Calculated properties

Within r2SCAN, monoclinic HgCdC2O6 in C2/c, No. 15 is found to have a dNN(C–O) of 1.27 Å, a dNN(Cd–O) of 2.29 Å and a dNN(Hg–O) of 2.31 Å.
hexagonal LiMnO4·3H2O in P63mc, No. 186 was studied in r2SCAN+rVV10, where its mean vibrational wavenumber of the Li sublattice equals 362 cm⁻¹, its mean vibrational wavenumber of the Mn sublattice equals 444 cm⁻¹, its mean vibrational wavenumber of the O sublattice equals 416 cm⁻¹ and its mean vibrational wavenumber of the H sublattice equals 1663 cm⁻¹.
Within r2SCAN, orthorhombic Al10Pd2La in Fmmm, No. 69 is found to have a modulus of rigidity of 49.0 GPa, a modulus of elasticity of 126 GPa, a Poisson's ratio (μ) of 0.29, a theoretical density of 4.63 g/cm³, a B of 98.8 GPa and a universal anisotropic index of 0.23.
Within r2SCAN+rVV10 shifted to the HSE06 gap, rhombohedral GdNa2KBr6 in R3, No. 146 is found to have a direct absorption onset at α = 1 μm⁻¹ of 5.61 eV, a calculated absorption threshold measured from the band-gap energy of 0.06 eV, a direct absorption onset at α = 10 μm⁻¹ of 6.74 eV, an α_dir(589 nm) of 0.00 per μm and an ideal solar conversion efficiency of a 0.5 micron thick PV cell without phonon-assisted absorption of 0.0 %.
Within AMSET without the carriers' screening of phonons (r2SCAN's bands fitted to HSE06's, with spin-orbit coupling), scheelite-type BiAsO4 (temperature: 900, bands: hse06, carriers: electrons, doping: 19) is found to have an AMSET electron drift mobility at T = 900 K of 2 cm2/V·s, an electron mobility μe at 900 K along the second-highest-mobility axis (AMSET) of 2 cm2/V·s, a ratio of POP to total scattering rate for electrons in the pristine crystal at T = 900 K of 95 %, an electron POP scattering rate at 900 K (undoped crystal) of 769.7 per ps, an AMSET carrier mobility at an n-type doping level of 10¹⁹ cm⁻³ and T = 900 K of 2 cm2/V·s and an n-type electrical conductivity from AMSET at a carrier density of 10¹⁹ cm⁻³ and T = 900 K of 3 S/cm.
Within HSE06, tetragonal ZnAg2SiTe4 in I-4, No. 82 is found to have a calculated minimum direct band gap of 1.53 eV.
monoclinic Sr6AsP3 in P21/c, No. 14 was studied in r2SCAN+rVV10, where its single-crystal elastic constant C44 equals 17.4 GPa, its single-crystal elastic constant C55 equals 15.3 GPa, its single-crystal elastic constant C66 equals 13.1 GPa, its single-crystal elastic constant C15 equals -0.5 GPa, its single-crystal elastic constant C25 equals 2.5 GPa and its single-crystal elastic constant C35 equals -3.1 GPa.
Within r2SCAN, orthorhombic Al2GaN3 in Cmc21, No. 36 is found to have a static dielectric constant κ of 8.7.
Within r2SCAN, cubic Co4NiCuS8 in F-43m, No. 216 is found to have a main component Vzz of the EFG tensor at Cu of -0.14 ×10²¹ V/m², a Cu quadrupolar asymmetry parameter ηQ of 0.00, a magnitude of the Cu quadrupole coupling constant of 0.755 MHz, a highest Cu NQR frequency of 0.378 MHz, a main component Vzz of the EFG tensor at Ni of 0.93 ×10²¹ V/m² and a Ni quadrupolar asymmetry parameter ηQ of 0.00.
monoclinic InAlY2O6 in P21/c, No. 14 was studied in r2SCAN, where its theoretical density equals 5.983 g/cm³, its mean nearest-neighbour distance equals 2.007 Å, its unit-cell edge length a equals 5.322 Å, its unit-cell edge length b equals 5.621 Å, its lattice parameter c equals 9.358 Å and its lattice parameter β (conventional cell) equals 124.5 deg.
Within r2SCAN+U, tetragonal WZr2O6 in P42/nmc, No. 137 is found to have a formation energy of -3.17 eV per atom.
Within PBEsol, rhombohedral Al2CO in R-3m, No. 166 (+1.5% biaxial strain in the (10-10) plane) is found to have a lowest ω_opt(Γ) (< 0 if imaginary) of 142.8 cm⁻¹, an average κL at 300 K of 11.21 W m⁻¹ K⁻¹, an in-plane (⊥ c) lattice thermal conductivity at 300 K of 11.95 W m⁻¹ K⁻¹, a lattice thermal conductivity in the c direction at 300 K of 9.718 W m⁻¹ K⁻¹ and a Tr(κL)/3 at 300 K with zero isotopic mass variance of 11.21 W m⁻¹ K⁻¹.
Within r2SCAN, Ruddlesden–Popper Sr3Ti2O7 in I4/mmm (at 300 K) is found to have a median MFP of heat-carrying phonons of 3.2 nm, a v_median of heat-carrying phonons of 3.8 km s⁻¹ and a thermal-conductivity-weighted median phonon lifetime of 1.0 ps.
Within PBEsol, rhombohedral Ti2ZrSc2N5 in R-3m, No. 166 is found to have a bulk modulus of 256 GPa.
Within r2SCAN+D3(BJ), orthorhombic TaIn2AsO8 in Cmmm, No. 65 is found to have a lowest ω_opt(Γ) (< 0 if imaginary) of -70.79 cm⁻¹, a direction-averaged optical dielectric constant of 4.596 and an isotropically averaged refractive index n(λ → ∞) of 2.144.
Within r2SCAN, triclinic Pb4CuS2O14H6 in P-1, No. 2 is found to have a Pb root mean square displacement (1D RMSD) at 0 K of 0.037 Å, a Cu root mean square displacement (1D RMSD) at 0 K of 0.045 Å, a H root mean square displacement (1D RMSD) at 0 K of 0.138 Å, a S root mean square displacement (1D RMSD) at 0 K of 0.048 Å and an O root mean square displacement (1D RMSD) at 0 K of 0.068 Å.
Valence-band holes in rhombohedral BiBa2SbO6 in R-3, No. 148 was studied in r2SCAN + spin-orbit coupling, where its Seebeck coefficient at 900 K and a carrier concentration of 1e+18 cm⁻³ equals 740 μV/K, its Seebeck coefficient at 900 K and a carrier concentration of 1e+19 cm⁻³ equals 542 μV/K, its Seebeck coefficient at 900 K and a carrier concentration of 1e+20 cm⁻³ equals 343 μV/K and its Seebeck coefficient at 900 K and a carrier concentration of 1e+21 cm⁻³ equals 145 μV/K.
Within r2SCAN, Ba3Sc2O5Te in P4/mmm is found to have a highest polar LO phonon frequency of 788 cm⁻¹.
Within PET-OMAD-S (machine-learned potential), triclinic HgAgNaSiSeTe3 in P1, No. 1 is found to have a lowest ω_opt(Γ) (< 0 if imaginary) of 30.47 cm⁻¹.
In4GaP2Sb3 in R3m (-2% biaxial strain in the (0001) plane) was studied in PBEsol, where its volume per atom equals 28.7 Å³/atom.
Within r2SCAN+rVV10 with HSE06 band edges, the antifluorite Li2O(111)/rhombohedral GeSb2Te4(0001) interface is found to have a valence band offset Ev(Li2O) − Ev(GeSb2Te4) of -0.85 eV.
Hg2TaBr5 in I4mm was studied in HSE06, where its calculated band gap equals 0.13 eV.
triclinic C20H16Br4FeS8Se8 in P-1, No. 2 (+1% uniaxial strain along [010], other dimensions held) was studied in HSE06+D3(BJ), where its magnetization M equals 0.09 μ_B/atom.
orthorhombic Al2InSc3N6 in Amm2, No. 38 (-1.2% uniaxial strain along [010]) was studied in r2SCAN, where its volume per atom equals 10.7 Å³/atom.